1. orthorhombic Zr3Ni4Si4 (Immm): r2SCAN meta-GGA energy above the hull (EAH) 0.0 meV/atom, cohesion energy 5.85 eV per atom, density of states at the Fermi level 0.20 per eV per atom, unrenormalised electronic heat capacity coefficient 5.2 mJ/(mol K²), volumetric mass density 6.62 g/cm^3
2. RhRuSe4 (P21/c): r2SCAN meta-GGA energy above the hull (EAH) 38 meV/atom, cohesion energy 4.12 eV per atom, density of states at the Fermi level 0.55 per eV per atom, unrenormalised electronic heat capacity coefficient 7.80 mJ/(mol K²), volumetric mass density 7.97 g/cm^3
3. hexagonal Sc2Rh3Si (P63/mmc): r2SCAN meta-GGA energy above the hull (EAH) 50 meV/atom, cohesion energy 5.86 eV per atom, density of states at the Fermi level 0.50 per eV per atom, unrenormalised electronic heat capacity coefficient 7.14 mJ/(mol K²), volumetric mass density 7.55 g/cm^3
4. monoclinic Y6Sb2TeSe3 (C2/m): r2SCAN+rVV10 energy above the hull (EAH) 18 meV/atom, cohesion energy 5.28 eV per atom, density of states at the Fermi level 0.35 per eV per atom, unrenormalised electronic heat capacity coefficient 10.0 mJ/(mol K²), volumetric mass density 5.98 g/cm^3, formation energy E_f calculated with spin–orbit coupling (SOC) -1.754 eV per atom
5. Mn3Pt4Au (Pmmm): r2SCAN meta-GGA energy above the hull (EAH) 10 meV/atom, cohesion energy 5.07 eV per atom, density of states at the Fermi level 0.23 per eV per atom, unrenormalised electronic heat capacity coefficient 4.40 mJ/(mol K²), volumetric mass density 15.64 g/cm^3, formation energy E_f calculated with spin–orbit coupling (SOC) -0.578 eV per atom
6. rhombohedral nickel(III) sulfide (Ni2S3) (R-3): r2SCAN meta-GGA energy above the hull (EAH) 90 meV/atom, cohesion energy 4.01 eV per atom, density of states at the Fermi level 0.31 per eV per atom, unrenormalised electronic heat capacity coefficient 3.70 mJ/(mol K²), volumetric mass density 4.52 g/cm^3
7. SrZn2In2 (I4/mmm): r2SCAN meta-GGA energy above the hull (EAH) 24 meV/atom, cohesion energy 2.30 eV per atom, density of states at the Fermi level 0.36 per eV per atom, unrenormalised electronic heat capacity coefficient 4.25 mJ/(mol K²), volumetric mass density 6.31 g/cm^3
8. tetragonal ZrIrPtIn (I-4m2): r2SCAN meta-GGA energy above the hull (EAH) 59 meV/atom, cohesion energy 6.03 eV per atom, density of states at the Fermi level 0.11 per eV per atom, unrenormalised electronic heat capacity coefficient 1.00 mJ/(mol K²), volumetric mass density 14.21 g/cm^3, formation energy E_f calculated with spin–orbit coupling (SOC) -0.783 eV per atom
9. Y6AlTe5 (C2/m): r2SCAN+rVV10 energy above the hull (EAH) 0.0 meV/atom, cohesion energy 4.94 eV per atom, density of states at the Fermi level 0.43 per eV per atom, unrenormalised electronic heat capacity coefficient 12.2 mJ/(mol K²), volumetric mass density 5.73 g/cm^3, formation energy E_f calculated with spin–orbit coupling (SOC) -1.406 eV per atom
10. orthorhombic BaLaPt10 (Pmmm): r2SCAN meta-GGA energy above the hull (EAH) 0.0 meV/atom, cohesion energy 5.93 eV per atom, density of states at the Fermi level 0.65 per eV per atom, unrenormalised electronic heat capacity coefficient 18.4 mJ/(mol K²), volumetric mass density 16.2 g/cm^3, formation energy E_f calculated with spin–orbit coupling (SOC) -0.671 eV per atom
11. cubic Hf3Ta3N (Fd-3m): r2SCAN meta-GGA energy above the hull (EAH) 103 meV/atom, cohesion energy 7.32 eV per atom, density of states at the Fermi level 0.89 per eV per atom, unrenormalised electronic heat capacity coefficient 14.63 mJ/(mol K²), volumetric mass density 14.8 g/cm^3, formation energy E_f calculated with spin–orbit coupling (SOC) -0.501 eV per atom
12. orthorhombic Ca2Pt3Ge4 (Cmce): r2SCAN meta-GGA energy above the hull (EAH) 97 meV/atom, cohesion energy 4.80 eV per atom, density of states at the Fermi level 0.39 per eV per atom, unrenormalised electronic heat capacity coefficient 8.37 mJ/(mol K²), volumetric mass density 9.71 g/cm^3, formation energy E_f calculated with spin–orbit coupling (SOC) -0.709 eV per atom